Q: What does r2SCAN+rVV10 give for Ga1 Li1 Se4 Sn1 [I-4]?
A: The mass per unit volume is 4.65 g cm⁻³, the energy above the convex hull of competing phases is 25 meV per atom and the atomisation energy per atom is 3.46 eV/atom.

Q: What does DFT-PBE give for Ag3 Yb1 [Pmmn]?
A: The mass per unit volume is 9.88 g cm⁻³, the energy above the convex hull of competing phases is 28 meV per atom, the atomisation energy per atom is 2.55 eV/atom and the electronic density of states at the Fermi level N(EF) is 0.74 per eV per atom.